First-principles data

ordered CdS0.75Te0.25 (space group R3m, rhombohedral) was studied in r2SCAN meta-GGA, where its calculated smallest direct gap equals 0.248 eV.
GaInO3 II (strained +2.25% in shear between [11-20] and [0001]) was studied in r2SCAN meta-GGA, where its calculated smallest direct gap equals 2.393 eV. In experiments on unstrained GaInO3 (β-Ga2O3 type, C2/m), the band gap is 3.3 eV (approximate).
NiAs-type beryllium selenide (6 GPa) was studied in r2SCAN meta-GGA, where its calculated smallest direct gap equals 3.091 eV. In the lab, BeSe (zincblende, F-43m) at ambient pressure shows a smallest direct gap of 5.5 eV (direct gap at zone centre).
Within HSE06 hybrid DFT, ordered Sn0.2Ge0.8S0.6Te0.4 (space group R3m, rhombohedral) (+2.4% (0001) biaxial strain, out-of-plane dimension fixed) is found to have a calculated smallest direct gap of 1.045 eV.
Within HSE06 hybrid DFT, Ca2Ti2SnO8 (space group C2/m) is found to have a calculated smallest direct gap of 4.891 eV.
Within optB88-vdW, AgCuGeS3SeSr (space group P1, triclinic) (2 GPa) is found to have a calculated smallest direct gap of 0.748 eV.
Within r2SCAN+D3(BJ)-ATM, Ge2H6O2Se (space group Cmcm, orthorhombic) (with the lattice vectors of Ge2H6O2S) is found to have a calculated smallest direct gap of 2.974 eV.
Ge2I6Sr (space group C2/m, monoclinic) ((001) biaxial strain, ε = +2%) was studied in B3LYP, where its calculated smallest direct gap equals 3.481 eV.